r2SCAN gives the BaCr–Al₂O₃ interface (remark: a learned potential made the glass; this method failed a lab check: effective work function on HfO₂) a gate electrode EWF of 3.362 eV.
r2SCAN predicts that the crystalline ScTiN₂–HfO₂ interface, interfacial oxygen 7 nm⁻² (remark: a learned potential made the glass; this method failed its lab check) has a gate electrode EWF of 3.527 eV.
r2SCAN gives the crystalline Ti₃NbN₄–HfO₂ interface, interfacial oxygen 4.5 nm⁻² (remark: a learned potential made the glass; this method failed its lab check) a gate electrode EWF of 5.000 eV.
r2SCAN predicts that the IrMo–ZrO₂ interface (remark: a learned potential made the glass; this method failed a lab check: effective work function on HfO₂) has a gate electrode EWF of 4.35 eV.
r2SCAN predicts that the largely disordered OsTl–HfO₂ interface, interfacial oxygen 7 nm⁻² (remark: a learned potential made the glass; this method failed its lab check) has a gate electrode EWF of 5.123 eV.
r2SCAN gives the Zr₃La–Al₂O₃ interface (remark: a learned potential made the glass; this method failed a lab check: effective work function on HfO₂) a gate electrode EWF of 3.40 eV.
r2SCAN predicts that the Ir₃Nb–ZrO₂ interface (remark: a learned potential made the glass; this method failed a lab check: effective work function on HfO₂) has a gate electrode EWF of 4.507 eV.
r2SCAN predicts that Au3Mo on amorphous Al2O3 (remark: a learned potential made the glass; this method failed a lab check: effective work function on HfO₂) has a gate electrode EWF of 4.73 eV.
r2SCAN predicts that the AgNi–HfO₂ interface (remark: a learned potential made the glass; this method failed a lab check: effective work function on HfO₂) has a gate electrode EWF of 4.08 eV.
r2SCAN predicts that the crystalline CuNi–HfSiO₄ interface, interfacial oxygen 2 nm⁻² (remark: a learned potential made the glass; this method failed its lab check) has a gate electrode EWF of 5.384 eV.
r2SCAN predicts that largely disordered Zr3La on amorphous HfO2 with 7 O/nm² between them (remark: a learned potential made the glass; this method failed its lab check) has a gate electrode EWF of 3.412 eV.
r2SCAN gives Au on amorphous HfO2 (remark: a learned potential made the glass; this method failed a lab check: effective work function on HfO₂) a gate electrode EWF of 4.92 eV.
r2SCAN gives largely disordered AlHf on amorphous HfO2 with 7 O/nm² between them (remark: a learned potential made the glass; this method failed its lab check) a gate electrode EWF of 3.587 eV.
r2SCAN gives the Ti₃V–HfO₂ interface (remark: a learned potential made the glass; this method failed a lab check: effective work function on HfO₂) a gate electrode EWF of 3.603 eV.
r2SCAN gives the Ni₃Au–ZrO₂ interface (remark: a learned potential made the glass; this method failed a lab check: effective work function on HfO₂) a gate electrode EWF of 4.46 eV.